First-principles data

rVV10 predicts that Nb2SO3 in Pm has a cell volume (Z = 1) of 91.12 Å³.
DFT-r2SCAN predicts that ZnNaN₃Te in Aem2 has a conventional cell volume (24 atoms) of 383.5 Å³ and a volume per atom of 15.98 Å³.
DFT-r2SCAN gives Cu₃PdCa₄ in Pm a conventional cell volume (8 atoms) of 188.3 Å³.
MS-PBEl gives Ag₂LiCsTe₂ in P3̄m1 a unit cell volume of 178.9 Å³ and a number of formula units Z of 1.
DFT-r2SCAN predicts that NaCl-type NpP has a unit cell volume (Z = 4) of 184.1 Å³.
DFT-r2SCAN gives Ag2SiSe3 in P21/c a volume of the conventional unit cell of 585.1 Å³, a number of formula units Z of 4 and a volume per atom of 24.38 Å³.
PET-OMat-S (machine-learned potential) gives Mg in R-3m a volume of the conventional unit cell (hexagonal axes) of 204.6 Å³ and a number of atoms in the cell of 9.
r2SCAN+rVV10 predicts that Zn₂H₃BF₄ in Pmn2₁ has a cell volume V of 233.8 Å³ and a number of atoms in the cell of 20.
DFT-r2SCAN predicts that CaRhBi2 in P4/nmm has a volume of the unit cell (Z = 2) of 205.4 Å³ and a volume per atom of 25.68 Å³.
DFT-r2SCAN predicts that BiScS3 in P21/m has a volume of the unit cell (10 atoms) of 248.5 Å³.
DFT (LDA) predicts that NbLa₃O₇ in Cmcm has a cell volume of 625.9 Å³ and a number of atoms in the cell of 44.
MACE-MPA-0 (machine-learned potential) predicts that Pd₃Co₄ in Immm has a cell volume V of 182.2 Å³, a number of formula units Z of 2 and a volume per atom of 13.01 Å³.
WC gives ordered Cd₀.₆Zn₀.₄Se in Cm a unit cell volume of 521.7 Å³ and a number of atoms in the cell of 20.
PET-OMat-S (machine-learned potential) gives TaVO₄ in Cmmm a cell volume V of 138.4 Å³, a number of formula units Z of 2 and a volume per atom of 11.54 Å³.
DFT-r2SCAN predicts that monoclinic ScOF in P21/c has a unit cell volume (Z = 4) of 137.2 Å³ and a volume per atom of 11.43 Å³.
DFT-r2SCAN gives Cd₂OSe in I4̄2d a volume of the unit cell (Z = 4) of 344.8 Å³.
DFT-r2SCAN predicts that Nb₃ZrC₄ in R3̄m has a unit-cell volume (hexagonal axes) of 279.8 Å³ and a number of formula units Z of 3.
DFT-PBEsol gives ZrTiY in P3m1 a unit cell volume (Z = 1) of 67.93 Å³ and a volume per atom of 22.64 Å³.
r2SCAN+rVV10 predicts that AlSiO₃ in P3̄1m has a conventional cell volume (Z = 2) of 106.8 Å³ and a volume per atom of 10.68 Å³.
PET-OMAD-S+D3(BJ) (machine-learned potential) predicts that InSiTe₃ in R3̄ has a volume of the conventional unit cell (hexagonal axes) of 836.9 Å³ and a number of atoms in the cell of 30.
PET-MAD-S 1.6+D3(BJ) (machine-learned potential) predicts that KAsHf2O6 in Amm2 has a volume of the conventional unit cell of 275.5 Å³, a number of atoms in the cell of 20 and a volume per atom of 13.78 Å³.
PBE+U predicts that post-spinel Mn₂NaO₄ has a volume of the conventional unit cell of 297.9 Å³, a number of formula units Z of 4 and a volume per atom of 10.64 Å³.
r2SCAN+rVV10 gives PtY₂As in Cmcm a unit cell volume of 373.4 Å³ and a number of formula units Z of 4.
MACE-MPA-0+D3(BJ) (machine-learned potential) predicts that HfSiO₄ in Cmmm has a unit cell volume (Z = 2) of 120.4 Å³ and a volume per atom of 10.04 Å³.
r2SCAN+D3(BJ)-ATM predicts that CdNb₂Zr in P4₂/mmc has a cell volume V of 154.7 Å³ and a number of formula units Z of 2.
DFT-r2SCAN predicts that V₂P in Pnma has a volume of the conventional unit cell (Z = 4) of 150.5 Å³ and a volume per atom of 12.54 Å³.
SevenNet-l3i5 (machine-learned potential) gives Ir₂Fe in P3̄m1 a unit cell volume of 39.25 Å³ and a number of formula units Z of 1.
DFT-r2SCAN predicts that Hf₁₆N₁₅ in Im3̄m has a unit-cell volume (Z = 2) of 740.9 Å³.
DFT-r2SCAN predicts that Pt₂Mo in Cmcm has a cell volume V of 181.9 Å³ and a number of atoms in the cell of 12.
DFT-r2SCAN gives PbF₄ in P6₂22 a unit cell volume of 193.2 Å³ and a number of atoms in the cell of 15.
r2SCAN+D3(BJ) gives beta-GaSe a unit cell volume of 196.1 Å³ and a number of atoms in the cell of 8.
r2SCAN+rVV10 gives NpPbNa₂Cl₈ in P2/m a volume of the unit cell (Z = 1) of 341.5 Å³ and a volume per atom of 28.46 Å³.